Calculated properties

Calculations on Lu2ScTaO7 (space group No. 40) with MACE-MPA-0 (machine-learned potential) yield a unit cell volume of 548.0 Å³, a number of formula units Z of 4 and a volume per atom of 12.45 Å³. With DFT (PBEsol), we obtain for Ti2WGe2Si4 (space group C222) a unit-cell volume (Z = 2) of 254.2 Å³. Calculations on Mg2SeTe (space group P-6m2) with DFT-LDA yield a conventional cell volume (4 atoms) of 91.37 Å³. With PET-OMAD-S (machine-learned potential), we obtain for Pb6CdSnSe8 (space group No. 10) a volume of the conventional unit cell of 437.2 Å³ and a number of atoms in the cell of 16.